Calculated properties

Task: estimate the r²SCAN result for K2O6PbTe (R3).
Answer: formation energy per atom -1.41 eV/atom

Q: What does BEEF-vdW give for WMn2AlB4 (tungsten manganese aluminum boride) (Pmmm)?
A: The formation energy per atom is -0.37 eV/atom.

Task: estimate the r²SCAN result for Bi2Ge2Se7 (C2/m).
Answer: formation energy per atom -0.13 eV/atom

Task: estimate the r²SCAN result for Ag2SiS3 (Cmc21).
Answer: formation energy per atom -0.46 eV/atom